Computed values

Crystal	Space group	Theory	Cell volume V (56 atoms) [Å³]
V₃Pd₂O₉	Cc	PBE+U	754.9